Q: What does r2SCAN+rVV10 give for CuAlTe2 (Pm)?
A: The shear modulus is 8.6 GPa, the Young's modulus is 23.1 GPa, the Poisson ratio is 0.34, the density is 5.45 g/cm³, the hydrostatic bulk modulus is 20.2 GPa and the universal anisotropy index is 28.
As measured, CuAlTe2 (chalcopyrite, I-42d) has a density of 5.5 g/cm³.

Task: estimate the r2SCAN result for Sr2Pt4Sn3Si (P-4m2).
Answer: states at the Fermi level 0.41 per eV per atom